DFT results

Within r2SCAN, CaLa$_2$O$_2$RhS$_4$ [#2] is found to have a volume of the conventional unit cell (Z = 1) of 197.5 Å³.

Within HSE06, PbTi$_3$ [#223] (remark: doubtful: the cells may be in different spin or electronic states, so their differences needn't come from the stated change) is found to have a unit cell volume of 149.2 Å³ and a number of formula units Z of 2.

Within PBE, B$_6$Cr$_2$Ho$_5$ [#166] is found to have a cell volume (hexagonal axes, 39 atoms) of 592.4 Å³ and a volume per atom of 15.19 Å³.

Within r2SCAN, Ca$_2$Hf$_4$N$_7$Y$_2$ [#156] is found to have a conventional cell volume of 209.4 Å³, a number of formula units Z of 1 and a volume per atom of 13.96 Å³.

Within r2SCAN+rVV10, gamma-diindium triselenide is found to have a cell volume V of 869.1 Å³ and a number of atoms in the cell of 30.

C$_6$Lu$_5$Sc$_3$ [#1] was studied in PBEsol, where its unit cell volume equals 201.3 Å³ and its number of atoms in the cell equals 14.

Cu$_2$Ti [#63] was studied in r2SCAN, where its unit-cell volume equals 157.4 Å³ and its number of formula units Z equals 4.

lanthanum monochloride [#166] was studied in r2SCAN+rVV10, where its cell volume (hexagonal axes) equals 396.2 Å³ and its number of formula units Z equals 6.

LN [#160] was studied in AM05, where its unit cell volume (hexagonal axes) equals 186.4 Å³ and its number of atoms in the cell equals 15.

Sr2VO(PO4)2 [Cc] was studied in r2SCAN+U, where its volume of the unit cell equals 674.8 Å³ and its number of atoms in the cell equals 56.

LaO$_6$Sc$_2$Y [#8] was studied in PET-OMAD-S (machine-learned potential), where its conventional cell volume (Z = 2) equals 260.8 Å³.

Within PBEsol, Ga$_3$RuSr$_2$ [#194] is found to have a conventional cell volume of 249.1 Å³ and a number of formula units Z of 2.

Within PBE+U, BiFe$_3$Na$_4$O$_8$ [#166] is found to have a unit cell volume (hexagonal axes, Z = 3) of 584.6 Å³.

Within PET-OMAD-S (machine-learned potential), AlAsCdSe [#160] is found to have a unit-cell volume (hexagonal axes, 12 atoms) of 301.4 Å³.

Al$_2$GeLa$_2$ [#63] was studied in r2SCAN+SOC, where its unit-cell volume (20 atoms) equals 517.9 Å³.

stannite Ag$_2$CdSe$_4$Sn was studied in PBEsol, where its cell volume equals 435.9 Å³, its number of formula units Z equals 2 and its volume per atom equals 27.24 Å³.

Within PBE+U, O$_6$RhSr$_2$V [#225] is found to have a conventional cell volume (Z = 4) of 481.6 Å³.

Within SevenNet-l3i5 (machine-learned potential), BaPd$_2$Si [#166] is found to have a cell volume (hexagonal axes) of 283.6 Å³ and a number of formula units Z of 3.

K$_3$Np$_3$PbS$_8$ [#166] was studied in r2SCAN+rVV10, where its cell volume (hexagonal axes) equals 1262 Å³ and its number of formula units Z equals 3.

AgGaP$_4$Si$_2$ [#82] was studied in HSEsol, where its volume of the conventional unit cell equals 306.2 Å³ and its number of formula units Z equals 2.

Within SevenNet-0 (machine-learned potential), GeHfO$_4$ [#65] is found to have a conventional cell volume of 134.4 Å³, a number of formula units Z of 2 and a volume per atom of 11.20 Å³.

GeRuTa [#187] was studied in r2SCAN, where its unit cell volume (Z = 1) equals 45.78 Å³ and its volume per atom equals 15.26 Å³.

CS$_{14}$ [#166] was studied in PET-MAD-S 1.6+D3(BJ) (machine-learned potential), where its volume of the conventional unit cell (hexagonal axes) equals 1155 Å³ and its number of atoms in the cell equals 45.

AlGeTbTe [#156] was studied in PBEsol, where its unit-cell volume equals 103.6 Å³ and its number of formula units Z equals 1.

Within MACE-MPA-0+D3(BJ) (machine-learned potential), Ge$_2$O$_7$ScY [#5] is found to have a unit-cell volume (22 atoms) of 292.0 Å³.

Within vdW-DF-C09, CO$_6$Si$_2$ [#5] is found to have a volume of the conventional unit cell (Z = 2) of 178.8 Å³ and a volume per atom of 9.931 Å³.

NbO$_6$Pb$_2$Zr [#160] was studied in HSE06, where its unit cell volume (hexagonal axes) equals 418.1 Å³ and its number of formula units Z equals 3.

Within rVV10, 1T-PdS2 [P-3m1] is found to have a cell volume of 54.76 Å³ and a number of formula units Z of 1.

Within MACE-MPA-0 (machine-learned potential), CuIn$_2$O$_4$ [#227] is found to have a volume of the unit cell of 739.3 Å³, a number of formula units Z of 8 and a volume per atom of 13.20 Å³.

AlCoIrMn [#216] was studied in r2SCAN, where its conventional cell volume equals 203.1 Å³ and its number of atoms in the cell equals 16.

O$_6$Pb$_2$Ti [#136] was studied in r2SCAN, where its conventional cell volume (18 atoms) equals 229.7 Å³.

Within HSE06, LiSe8 [C2] is found to have a unit cell volume of 524.6 Å³ and a number of formula units Z of 2.